Simulation summary

1. NbVO5 (Pnma, No. 62): the Bethe-Salpeter equation (on r2SCAN's bands) binding energy of the lowest singlet exciton by the Bethe-Salpeter equation 0.500 eV, height of the lowest singlet exciton above the lowest triplet 94.6 meV, separation of the lowest singlet from the first that isn't dark 0.000 meV
2. Cs5KTi2O7 (P2_1, No. 4), gap: HSE06: the Bethe-Salpeter equation (on r2SCAN's bands) binding energy of the lowest singlet exciton by the Bethe-Salpeter equation 1.326 eV, height of the first bright exciton above the lowest singlet 354 meV, separation of the lowest singlet from the first that isn't dark 0.000 meV, total oscillator strength of the first bright exciton 0.27 per nm³, best-polarised oscillator strength of the first bright exciton 0.8 per nm³